DFT results

Formula & Space group & System & Functional & Remark & Result \\
\hline
monoclinic Mo$_{9}$NiSi$_{6}$ & C2 & neutral Mo vacancy (6-fold site), 32-atom simulation cell, with respect to the elemental phases & r2SCAN & - & formation enthalpy 0.59 eV \\
orthorhombic Tm$_{9}$Fe$_{10}$Ge$_{10}$ & Immm & - & r2SCAN & - & formation energy from the elements -0.57 eV atom⁻¹ \\
tetragonal FeIn(AsO$_{4}$)$_{2}$ & I$\bar{4}$m2 & - & r2SCAN+U and HSE06 & signs depend on the cell's orientation & piezo constant e15 -0.49 C m⁻²; piezo constant e31 0.27 C m⁻² \\
tetragonal ZrNb$_{2}$O & P4/nmm & - & r2SCAN & - & D$_{calc}$ 8.00 g/cm³; energy relative to the most stable decomposition products 106 meV per atom; crystal binding energy relative to isolated atoms 6.70 eV atom⁻¹; density of states at the Fermi energy 0.86 per eV per atom \\